Calculated properties

| compound | space group | functional | quadrupole coupling size (Mn) [MHz] | highest NQR line (Mn) [MHz] | field gradient Vzz (V) [×10²¹ V/m²] | field gradient's asymmetry (V) | quadrupole coupling size (V) [MHz] | highest NQR line (V) [MHz] |
|---|---|---|---|---|---|---|---|---|
| VMnNaO4 | No. 62 | r²SCAN+U | 45.4 | 12.6 | -2.51 | 0.52 | 3.15 | 0.657 |